DFT results

| compound | space group | case | method | remark | result |
|---|---|---|---|---|---|
| BaMgSnSb2 | Cmc21 | - | r2SCAN+rVV10 | - | elastic tensor component C11 72.7 GPa; elastic tensor component C12 34.1 GPa; elastic tensor component C13 25.5 GPa; elastic tensor component C22 65.1 GPa; elastic tensor component C23 14.0 GPa; elastic tensor component C33 40.3 GPa |
| CoAuGe2 | R-3m | - | r2SCAN | - | largest sphere-integrated spin magnetisation 1.04 Bohr magnetons |
| Hf4RuIr3 | I4/mmm, tetragonal | - | r2SCAN | - | elastic tensor component C11 276 GPa; elastic tensor component C12 138 GPa; elastic tensor component C13 163 GPa; elastic tensor component C33 292 GPa; elastic tensor component C44 68.4 GPa; elastic tensor component C66 66.2 GPa |
| CaZnSi | C2/m | - | PBEsol | - | softest optical mode frequency at q = 0 (negative if unstable) 93.04 cm^-1; λ_e-ph 0.331; 300 K electron mean free path 8.942 nm |
| Be2Si2P3Sb | C2, monoclinic | - | N12 | - | softest optical mode frequency at q = 0 (negative if unstable) 138.9 cm^-1 |
| fcc Cu (111) on a SnSe (010) [Cmcm] substrate | - | - | r2SCAN+rVV10 | this method failed a lab check: work of separation | work of separation per unit area 1.13 J/m^2 |
| Mg4ZnO5 | C2/m | - | r2SCAN shifted to the HSE06 gap | - | direct optical absorption onset E_onset at 1 μm⁻¹ 5.81 eV; calculated onset–gap separation (E_onset − E_gap) 0.41 eV; direct optical absorption onset E_onset at 10 μm⁻¹ 6.23 eV; α_direct at λ = 589 nm 0.00 per μm; ideal solar cell efficiency for a 0.5 μm thick absorber with direct absorption only 0.0 % |
| ThCr2Si2-type SrCo2Si2 | - | - | r2SCAN | - | NN Co–Si separation 2.24 angstrom; NN Sr–Si separation 3.20 angstrom |
| Rb2LiGaBr6 | Fm-3m, cubic | - | r2SCAN+rVV10 | - | energy separation between the two highest valence bands 0.00 eV |
| TaVB3 | Cmcm, orthorhombic | - | r2SCAN | - | unscreened plasma energy of the conduction electrons 4.87 eV; minimum unscreened ħω_p over polarizations 4.35 eV; localized surface plasmon resonance quality factor −ε_1/ε_2 at 633 nm 0.15; opaque-surface solar absorptance α_sol 37 %; VLT (10 nm film) 22 %; mean interband ε″ (800–2500 nm) 49 |
| RbK2Zn2F7 | I4/mmm, tetragonal | - | r2SCAN | - | EFG tensor eigenvalue V_zz for Rb 0.65 ×10²¹ V/m²; η_Q(Rb) 0.00; magnitude of C_Q(Rb) 2.10 MHz; highest nuclear quadrupole resonance frequency of rubidium 1.05 MHz; EFG tensor eigenvalue V_zz for K -1.03 ×10²¹ V/m²; η_Q(K) 0.00 |
| ZrAl3C3 | P63/mmc, hexagonal | - | r2SCAN | - | net magnetization 0.0 Bohr magnetons per atom |
| Ca2CuFeO3S | P4/nmm, tetragonal | neutral copper vacancy, Cu-rich chemical potentials | r2SCAN | - | ΔE_f 0.1 eV |
| Nb3Tc | P4/mmm, tetragonal | (110) facet | the study of adsorption in HSE06 (starting from r2SCAN's structures) | - | E_ad of O using HSE06 -2.563 eV |
| C12H8MnN4S2 | C2/c | - | r2SCAN + spin-orbit coupling | - | magneto-crystalline anisotropy energy E_MCA 0.015 meV per magnetic atom |
| SrIrAl2 | R3m, rhombohedral | - | r2SCAN | - | intensity reflection coefficient at 450 nm 46 %; intensity reflection coefficient at 550 nm 56 %; intensity reflection coefficient at 633 nm 60 %; intensity reflection coefficient at 650 nm 60 % |